DFT results

Formula  Space group  System  Theory  Average nearest-neighbour interatomic distance [angstrom]  Minimum distance from Si to its nearest neighbors [angstrom]  Largest Si–ligand distance in the first coordination shell [angstrom]
ZrCoSi  Pnma, #62  under biaxial strain of +2.4% in the (010) plane, other dimensions fixed  r2SCAN  2.473  2.341  2.825